Computed values

When As2 S5 in P-1, triclinic is calculated with r2SCAN, the density is 2.39 g/cm³, the energy above competing phases is 89 meV/atom and the cohesive energy is 2.96 eV/atom. When CrMnCoGa in Imm2 is calculated with r2SCAN, the volume is 12.9 Å³/atom. We ran r2SCAN+rVV10 with HSE06 band edges on N incorporated on the Se sublattice in Hg1 Mg3 Se4 in P-43m, cubic (remark: further charges may be stable) and found that its transition level above valence band (+3/+1) is 0.27 eV, its transition level below conduction band (+3/+1) is 2.06 eV, its transition level above valence band (+1/0) is 0.49 eV, its transition level below conduction band (+1/0) is 1.84 eV, its transition level above valence band (0/-1) is 0.53 eV and its transition level below conduction band (0/-1) is 1.80 eV. When B2 Fe5 Sc2 W1 in P4/mbm, tetragonal is calculated with r2SCAN, the nearest neighbours (Fe–B) is 2.12 Å, the nearest neighbours (W–Fe) is 2.57 Å and the nearest neighbours (Sc–B) is 2.65 Å. We ran r2SCAN with HSE06 band edges on a Se interstitial in Ca5 S4 Se1 in C2/m, monoclinic and found that its transition level above valence band (+2/+1) is 0.38 eV, its transition level below conduction band (+2/+1) is 2.85 eV and its transition level below conduction band (+1/0) is 2.77 eV. When Au1 Mg2 Sr1 in Cmcm, orthorhombic is calculated with PBEsol (remark: without LO-TO splitting), the highest zone-center phonon frequency is 237 cm-1. We ran r2SCAN+U on Cr3 Mn3 O16 V2 in P1, triclinic and found that its Curie temperature is 97 K, its mean field temperature is 224 K and its Curie Weiss temperature is 213 K. We ran r2SCAN on RbBrF6 in R-3m (+3% biaxial strain in the (10-10) plane) and found that its energy relative to the unstrained cell is 3.101 meV/atom and its mean in-plane stress, positive in tension is 0.913 GPa.